[r²SCAN] ScCo2BSi (I4mm): volume = 11.6 Å³/atom
[r²SCAN] Ag2UO2(PO4)2 (C2/m, monoclinic): average QTAIM atomic volume of Ag = 16.2 Å^3, average QTAIM atomic volume of U = 15.5 Å^3, average QTAIM atomic volume of P = 2.9 Å^3, average QTAIM atomic volume of O = 16.1 Å^3
[r2SCAN+rVV10] Mo0.25W0.75Se2/PtTeS heterobilayer (remark: unreliable, as it has next to no gap): binding energy per unit area = 16.5 meV Å⁻², vertical distance between the layers = 3.35 angstrom, interface dipole (ID) = -0.248 eV
[HSE] TlTmS2 (R-3m), holes: S (600 K, doping 1e+18 cm⁻³) = 463 μV/K, S (600 K, doping 1e+19 cm⁻³) = 269 μV/K, S (600 K, doping 1e+20 cm⁻³) = 106 μV/K
[r²SCAN] Ta3Al (Cmcm): modulus of rigidity (G) = 82 GPa, Young's modulus of elasticity = 216 GPa
[TASK] Cr2As (P4/nmm), (001) surface, 18.7 Å film (remark: doubtful): calculated band gap Eg = 0.00 eV
[PBEsol+SOC] MoRh (P4/mmm), -0.8% biaxial strain in the (001) plane: average DOS within approximately ±0.2 eV of the Fermi level = 0.547 states/eV per atom, ⟨vF⟩ = 7.035 10⁵ m/s
[r2SCAN with spin–orbit coupling] Ag2CdGeS4 (Pna21): undoped electrical conductivity over relaxation time along the a axis at 900 K = 0.0027 ×10¹⁸ per Ω m s, conductivity-to-relaxation-time ratio (undoped, b direction, 900 K) = 0.0027 ×10¹⁸ per Ω m s, c-axis electrical conductivity per relaxation time σ/τ of the undoped material at 900 K = 0.0028 ×10¹⁸ per Ω m s
[r²SCAN] NbMo4Cr (P4/mmm): resistivity–mean free path product along the worst axis = 12.5 ×10⁻¹⁶ Ω m², current spin polarization = -23 %
[r2SCAN+rVV10 with HSE06 band edges] cubic potassium tantalate (110) on rhombohedral KHoS2 (10-14) (remark: 4f levels left out): Ev(KTaO3) - Ev(KHoS2) = -3.10 eV, Ec(KTaO3) - Ec(KHoS2) = -2.85 eV
[r2SCAN+U] CaFe2O2(AsO4)2 (C2/m, monoclinic): Vzz at the As nucleus = -10.2 ×10²¹ V/m², EFG asymmetry parameter η at the As site = 0.48, unsigned quadrupole coupling constant (QCC) of As = 76.9 MHz, max. NQR freq. (As) = 39.9 MHz
[r²SCAN] Li2SrNpF8 (C2, monoclinic): enthalpy of formation = -3.80 eV/atom
[r²SCAN] ScHfCuZn (F-43m, cubic): electronic density of states N(EF) with SO coupling = 0.85 per eV per atom, cohesive energy including spin-orbit coupling = 4.05 eV/atom
[r2SCAN+U] ZnMnF6 (R-3, rhombohedral), T = 300 K: median free path ℓ of the phonons that carry heat = 18 nm, median group speed of heat-conducting phonon modes = 3.1 km s⁻¹, median τ of heat-carrying phonons = 6.7 ps
[r2SCAN+rVV10] Ba2GeTe2S2 (P21/m), at 300 K: 3rd-order/2nd-order force ratio in percent for thermal displacements with classical statistics = 20, four-phonon percentage of the total scattering rate of heat-carrying phonons = 10, percentage of lattice thermal conductivity from wave-like tunnelling = 7
[r2SCAN+U] LiCoP2O7 (P1, triclinic): me* (DOS) = 11 mₑ, electron effective density of states (Nc) at 300 K = 9.7e+20 cm^-3, energy offset of the next same-spin conduction band = 0.03 eV, valence-band hole effective mass = 6.4 mₑ, hole DOS mass mdh = 6.8 mₑ, VB effective density of states at 300 K = 4.5e+20 cm^-3
[AM05] NaCl-type thorium nitride: calculated band gap Eg = 0.00 eV
[r²SCAN] Y5Ge6 (Cmmm): interband part of Im ε(ω) at a photon energy of 0.5 eV = 48, interband part of Im ε(ω) at a photon energy of 0.75 eV = 30, interband part of Im ε(ω) at a photon energy of 1 eV = 27, interband part of Im ε(ω) at a photon energy of 1.25 eV = 26, interband part of Im ε(ω) at a photon energy of 1.5 eV = 22, interband part of Im ε(ω) at a photon energy of 2 eV = 15
[r²SCAN] Y2Ir4CuP3 (P-4m2): resistivity–mean free path product along the worst axis = 47.1 ×10⁻¹⁶ Ω m²
[r²SCAN] Ba7In4 (P-6m2): resistivity–mean free path product along the worst axis = 133 ×10⁻¹⁶ Ω m², current spin polarization = 32 %
[r²SCAN] Hf2ZrGeO8 (I-42m, tetragonal): calculated band gap Eg = 4.83 eV
[HSE] KLiTiF6 (P312, trigonal): calculated band gap Eg = 7.33 eV
[r²SCAN] Pa2O4Te (R-3m, rhombohedral): volume = 15.3 Å³/atom
[HSE] Pt3Ni2In (P4/mmm) (remark: doubtful): shear modulus (VRH average) = 55.57 GPa, VRH Young's modulus = 151.5 GPa, c11 = 325.8 GPa, c12 = 90.70 GPa, c13 = 144.0 GPa, c33 = 247.8 GPa